Computed values

DFT (PBEsol) predicts that sphalerite (ZnS) (uniaxial ε_[111] = +1.5%, ε_⊥ = 0) (remark: doubtful) has a longitudinal stress in uniaxial tension (+) or compression (−) of 1.926 GPa. DFT (r2SCAN) predicts that AuLi₃ [Fm3̄m, #225] (-3% strain applied along the [001] axis) has a longitudinal stress in uniaxial tension (+) or compression (−) of -0.259 GPa.